Computed values

With r²SCAN+U+rVV10, we obtain for Ga2TiO4Se (space group I222) a formation enthalpy of -2.24 eV/atom.
With SevenNet-l3i5 (machine-learned potential), we obtain for C6H8Cl2N2Ni (space group No. 13) (remark: doubtful: it includes the strain energy of another functional's geometry) a formation enthalpy of -0.22 eV/atom.
Calculations on SrY2O2 (space group I4/mmm) with r²SCAN+rVV10 yield a formation enthalpy of -2.54 eV/atom.
With WC, we obtain for ordered CdS0.8Se0.2 (space group No. 8) (remark: doubtful: it includes the strain energy of another functional's geometry) a formation enthalpy of -0.62 eV/atom.
With HSE06, we obtain for SnSi2O6 (space group No. 15) a formation enthalpy of -2.43 eV/atom.
With r2SCAN, we obtain for B2 AlPd a formation enthalpy of -0.89 eV/atom. As measured, AlPd (phase not stated) has a formation enthalpy of -39 kcal/mol (298 K).
With r²SCANh, we obtain for TcNb7B8O32 (space group No. 121) a formation enthalpy of -2.68 eV/atom.
Calculations on Zr4N3 (space group No. 12) with r2SCAN yield a formation enthalpy of -1.71 eV/atom.
Calculations on Al10Pd39IrLa6Ca4 (space group No. 25) with r2SCAN yield a formation enthalpy of -0.82 eV/atom.
Calculations on ordered Cs2MgSn0.5Si0.5 (space group No. 38) with HSE06 yield a formation enthalpy of -0.05 eV/atom.
With HSE06, we obtain for Ge2SiO6 (space group No. 136) a formation enthalpy of -2.03 eV/atom.
Calculations on CaPb2TeO6 (space group P-3) with r2SCAN yield a formation enthalpy of -1.47 eV/atom.
With MS1, we obtain for VMgLiO4 (space group No. 63) a formation enthalpy of -2.63 eV/atom.
With PET-MAD-S 1.6 (machine-learned potential), we obtain for ordered CdCuP0.5As0.5 (space group No. 187) a formation enthalpy of 0.03 eV/atom.
With MACE-MPA-0 (machine-learned potential), we obtain for Cu2TiIn3O6 (space group No. 12) a formation enthalpy of -1.38 eV/atom.
Calculations on SnBiTe3 (space group No. 148) with r²SCAN+rVV10 yield a formation enthalpy of -0.21 eV/atom.
With r²SCAN+rVV10, we obtain for VHfTe4 (space group No. 10) a formation enthalpy of -0.69 eV/atom.
Calculations on CsAlTe2 (space group I-42d) with r²SCAN+rVV10 yield a formation enthalpy of -0.94 eV/atom.
With r2SCAN, we obtain for MnCoP2 (space group Pmn21) a formation enthalpy of -0.52 eV/atom.
Calculations on CuK3O2 (space group No. 92) with r2SCAN yield a formation enthalpy of -1.19 eV/atom.
Calculations on Ag2Ba (space group No. 191) with PBEsol yield a formation enthalpy of -0.23 eV/atom.
With r2SCAN, we obtain for Mg9In14GeS32 (space group Cmm2) a formation enthalpy of -1.03 eV/atom.
Calculations on CsCdInTe3 (space group C2/c) with r2SCAN yield a formation enthalpy of -0.82 eV/atom.
With WC, we obtain for Mn2BaNP (space group No. 63) (remark: not the ground state; doubtful: it includes the strain energy of another functional's geometry) a formation enthalpy of -0.55 eV/atom.